Simulation summary

[r2SCAN+rVV10] orthorhombic MnFeNiGa [Imm2, orthorhombic]: volume of the unit cell = 92.49 Å³, number of atoms in the cell = 8
[r2SCAN+D3(BJ)] trigonal ordered In₀.₃₇₅Ga₀.₆₂₅As [P3m1, trigonal]: volume of the unit cell = 392.1 Å³, number of atoms in the cell = 16, volume per atom = 24.51 Å³
[r2SCAN+rVV10] triclinic As₂Se₂S [P1̄, triclinic]: volume of the unit cell (Z = 2) = 265.2 Å³
[DFT-r2SCAN] monoclinic Sr₂AuReO₆ [P2₁/c, monoclinic]: volume of the unit cell = 324.0 Å³, number of formula units Z = 2, volume per atom = 16.20 Å³
[r2SCAN+rVV10] La2InGe2 [P4/mbm]: volume of the unit cell = 261.5 Å³, number of formula units Z = 2
[DFT-r2SCAN] rhombohedral Sc₅O₂ [R3̄m, rhombohedral]: volume of the unit cell (hexagonal axes, 21 atoms) = 350.9 Å³
[DFT-r2SCAN] monoclinic GaAlSn [P2₁/m, monoclinic]: volume of the unit cell = 126.4 Å³, number of formula units Z = 2
[DFT-PBEsol] rhombohedral SrY₄Se₅ [R3̄m, rhombohedral]: volume of the unit cell (hexagonal axes) = 724.2 Å³, number of formula units Z = 3
[DFT-r2SCAN] orthorhombic NaMg₂InSe₂S₂ [Fmm2, orthorhombic]: volume of the unit cell = 841.9 Å³, number of formula units Z = 4
[DFT-PBEsol] K2NiF4-type Cs₂CdCl₄ [I4/mmm, tetragonal]: volume of the unit cell = 459.4 Å³, number of formula units Z = 2
[DFT-r2SCAN] tetragonal BaAl₄ [I4/mmm, tetragonal]: volume of the unit cell = 236.0 Å³, number of atoms in the cell = 10, volume per atom = 23.60 Å³
[DFT-r2SCAN] half-Heusler ThPtSn: volume of the unit cell (12 atoms) = 314.0 Å³